DFT results

Q: What does r2SCAN meta-GGA give for Ga3AlN4 (Pm)?
A: The switching barrier upper bound is 501 meV/atom, the ideal switching field upper bound is 194 MV/cm and the non-polar reference's energy above the crystal is 421 meV/atom.